First-principles data

Formula, Space group, Method, Result
LaNiPdZn, R3m, r2SCAN meta-GGA, ρλ product along the least favorable axis 23.7 ×10⁻¹⁶ Ω m²
ScTh2, Immm, r2SCAN meta-GGA, mass density 9.50 g/cm³; cohesive energy (E_coh) 5.27 eV atom⁻¹; Fermi-level density of states 1.542 per eV per atom